Calculated properties

Na$_{3}$Mg$_{2}$PBr$_{4}$ (R$\bar{3}$m)
functional: r²SCAN+rVV10
density ρ: 3.08 g cm⁻³
energy above the convex hull of competing phases: 24 meV per atom
cohesive energy E$_{c}$: 3.17 eV/atom